DFT results

DFT (r2SCAN) predicts that tetragonal Cs2HgS2 (space group I4/mmm) has a lowest optical-branch frequency at the BZ center (negative for an imaginary mode) of 18.18 cm^-1, a Tr(κL)/3 at 300 K of 1.153 W m⁻¹ K⁻¹, a κ_lat ⊥ c at 300 K of 1.150 W m⁻¹ K⁻¹, a c-axis phonon thermal conductivity κph at T = 300 K of 1.157 W m⁻¹ K⁻¹ and an average lattice thermal conductivity of the isotopically pure crystal at 300 K of 1.154 W m⁻¹ K⁻¹.

PET-OMAD-S (machine-learned potential) predicts that orthorhombic ScYPtGa (space group Amm2) has a lowest optical-branch frequency at the BZ center (negative for an imaginary mode) of 91.90 cm^-1.

DFT (r2SCAN) gives monoclinic PdAu4Sn (space group C2/m) (+2.25% biaxial strain in the (010) plane, other dimensions held) a lowest optical-branch frequency at the BZ center (negative for an imaginary mode) of 17.09 cm^-1.

DFT (r2SCAN) gives rhombohedral Na2ZnGeCl6 (space group R3) a lowest optical-branch frequency at the BZ center (negative for an imaginary mode) of 43.90 cm^-1, an average high-frequency dielectric constant of 2.866, a static refractive index n(0) averaged over directions of 1.693 and a birefringence (ne − no) of -0.080.

MACE-MPA-0 (machine-learned potential) predicts that Ta2V4C3N3 (space group P3m1) has a lowest optical-branch frequency at the BZ center (negative for an imaginary mode) of 49.57 cm^-1.

DFT (r2SCAN) gives tetragonal sodium niobate (NaNbO3) (space group P4mm) (remark: doubtful: two programs disagree under PBEsol) a lowest optical-branch frequency at the BZ center (negative for an imaginary mode) of 33.94 cm^-1.

PET-MAD-S 1.6 (machine-learned potential) gives InGa3As3N (space group Pm) (+3.6% uniaxial strain along [001], other dimensions held) a lowest optical-branch frequency at the BZ center (negative for an imaginary mode) of 62.53 cm^-1.

DFT-PBEsol predicts that tetragonal BaAg2Si2 (space group I4/mmm) has a lowest optical-branch frequency at the BZ center (negative for an imaginary mode) of 73.00 cm^-1.

r²SCAN+D3(BJ) gives InGeS3 (space group C2/m) (-3% biaxial strain in the (001) plane, other dimensions held) a lowest optical-branch frequency at the BZ center (negative for an imaginary mode) of 31.43 cm^-1.

DFT (r2SCAN) gives cubic Laves phase NbCo2 a lowest optical-branch frequency at the BZ center (negative for an imaginary mode) of -77.67 cm^-1.

DFT-PBEsol predicts that hexagonal WC (space group P-6m2) (+4.5% shear strain between [0001] and [11-20]) has a lowest optical-branch frequency at the BZ center (negative for an imaginary mode) of 541.3 cm^-1.

PET-OMat-S (machine-learned potential) predicts that rhombohedral HgSnS2 (space group R-3m) has a lowest optical-branch frequency at the BZ center (negative for an imaginary mode) of -66.32 cm^-1.